First-principles data

Hf3N2 (R-3c) was studied in SevenNet-l3i5 (machine-learned potential), where its unit-cell volume (hexagonal axes, Z = 6) equals 420.8 Å³.
Ag5CrCl8 (Cmmm) was studied in r2SCAN+U, where its unit-cell volume (28 atoms) equals 661.1 Å³.
Within HSE06, Ge2LiN3 (Imm2) is found to have a unit-cell volume (Z = 2) of 131.3 Å³.
HgZn3 (P63/mmc) was studied in r2SCAN, where its unit-cell volume equals 137.9 Å³, its number of formula units Z equals 2 and its volume per atom equals 17.24 Å³.